First-principles data

formula; space group; functional; result
NaIBr3; P-1; r2SCAN+rVV10 shifted to the HSE06 gap; "computed offset of the absorption onset above the band gap 0.16 eV; direct optical absorption onset E_onset at 10 μm⁻¹ 2.88 eV; direct contribution to the absorption coefficient at 589 nm 0.00 per μm; ideal PCE at 0.5 μm absorber thickness (direct transitions only) 8.1 %"
CaBi2Se4; R-3m; r2SCAN+rVV10 shifted to the HSE06 gap; "computed offset of the absorption onset above the band gap 0.48 eV; direct optical absorption onset E_onset at 10 μm⁻¹ 2.34 eV; direct contribution to the absorption coefficient at 589 nm 3.3 per μm; ideal PCE at 0.5 μm absorber thickness (direct transitions only) 22.3 %"
Li2NpSnSe4; P2/m; r2SCAN shifted to the HSE06 gap; "computed offset of the absorption onset above the band gap 0.07 eV; direct optical absorption onset E_onset at 10 μm⁻¹ 0.93 eV; direct contribution to the absorption coefficient at 589 nm 5.9 per μm; ideal PCE at 0.5 μm absorber thickness (direct transitions only) 17.4 %"
Mg2SnGeP4; I-4; r2SCAN shifted to the HSE06 gap; "computed offset of the absorption onset above the band gap 0.22 eV; direct optical absorption onset E_onset at 10 μm⁻¹ 2.85 eV; direct contribution to the absorption coefficient at 589 nm 0.00 per μm; ideal PCE at 0.5 μm absorber thickness (direct transitions only) 12.1 %"
Sn2SeS; P21/m; r2SCAN+rVV10 shifted to the HSE06 gap; "computed offset of the absorption onset above the band gap 0.55 eV; direct optical absorption onset E_onset at 10 μm⁻¹ 1.86 eV; direct contribution to the absorption coefficient at 589 nm 19 per μm; ideal PCE at 0.5 μm absorber thickness (direct transitions only) 17.7 %"
CaLaCuTeS2; Cmcm; r2SCAN+rVV10 shifted to the HSE06 gap; "computed offset of the absorption onset above the band gap 0.98 eV; direct optical absorption onset E_onset at 10 μm⁻¹ 3.15 eV; direct contribution to the absorption coefficient at 589 nm 0.35 per μm; ideal PCE at 0.5 μm absorber thickness (direct transitions only) 11.7 %"
Cs3AcBi2Se6; C2/m; r2SCAN shifted to the HSE06 gap + spin-orbit coupling; "computed offset of the absorption onset above the band gap 0.11 eV; direct optical absorption onset E_onset at 10 μm⁻¹ 2.32 eV; direct contribution to the absorption coefficient at 589 nm 0.34 per μm; ideal PCE at 0.5 μm absorber thickness (direct transitions only) 18.8 %"
Bi2CmO4Cl; P4/mmm; r2SCAN shifted to the HSE06 gap; "computed offset of the absorption onset above the band gap 1.34 eV; direct optical absorption onset E_onset at 10 μm⁻¹ 4.42 eV; direct contribution to the absorption coefficient at 589 nm 0.00 per μm; ideal PCE at 0.5 μm absorber thickness (direct transitions only) 4.7 %"
Cs4TeSe; P4/mmm; r2SCAN+rVV10 shifted to the HSE06 gap; "computed offset of the absorption onset above the band gap 0.53 eV; direct optical absorption onset E_onset at 10 μm⁻¹ 3.47 eV; direct contribution to the absorption coefficient at 589 nm 0.00 per μm; ideal PCE at 0.5 μm absorber thickness (direct transitions only) 2.7 %"
Ba2BiBr; R-3m; r2SCAN+rVV10 shifted to the HSE06 gap; "computed offset of the absorption onset above the band gap 0.16 eV; direct optical absorption onset E_onset at 10 μm⁻¹ 1.83 eV; direct contribution to the absorption coefficient at 589 nm 15 per μm; ideal PCE at 0.5 μm absorber thickness (direct transitions only) 28.0 %"
Cs3Ce2AgSe6; C2/m; r2SCAN+rVV10 shifted to the HSE06 gap; "computed offset of the absorption onset above the band gap 0.09 eV; direct optical absorption onset E_onset at 10 μm⁻¹ 1.74 eV; direct contribution to the absorption coefficient at 589 nm 9.8 per μm; ideal PCE at 0.5 μm absorber thickness (direct transitions only) 29.1 %"
YBiS3; P21/m; r2SCAN shifted to the HSE06 gap + spin-orbit coupling; "computed offset of the absorption onset above the band gap 0.35 eV; direct optical absorption onset E_onset at 10 μm⁻¹ 2.58 eV; direct contribution to the absorption coefficient at 589 nm 0.00 per μm; ideal PCE at 0.5 μm absorber thickness (direct transitions only) 15.2 %"
FePa6Cl15; I4/mmm; r2SCAN+U+rVV10 shifted to the HSE06 gap; "computed offset of the absorption onset above the band gap 0.20 eV; direct optical absorption onset E_onset at 10 μm⁻¹ 1.33 eV; direct contribution to the absorption coefficient at 589 nm 15 per μm; ideal PCE at 0.5 μm absorber thickness (direct transitions only) 25.3 %"
CuNbO3; C2/m; r2SCAN shifted to the HSE06 gap; "computed offset of the absorption onset above the band gap 0.04 eV; direct contribution to the absorption coefficient at 589 nm 0.00 per μm; ideal PCE at 0.5 μm absorber thickness (direct transitions only) 14.9 %"
Re3Se4Cl; P-1; r2SCAN+rVV10 shifted to the HSE06 gap; "computed offset of the absorption onset above the band gap 0.20 eV; direct optical absorption onset E_onset at 10 μm⁻¹ 2.06 eV; direct contribution to the absorption coefficient at 589 nm 13 per μm; ideal PCE at 0.5 μm absorber thickness (direct transitions only) 21.3 %"
AcPdRuO6; P-31c; r2SCAN shifted to the HSE06 gap; "computed offset of the absorption onset above the band gap 0.02 eV; direct optical absorption onset E_onset at 10 μm⁻¹ 2.80 eV; direct contribution to the absorption coefficient at 589 nm 0.00 per μm; ideal PCE at 0.5 μm absorber thickness (direct transitions only) 11.8 %"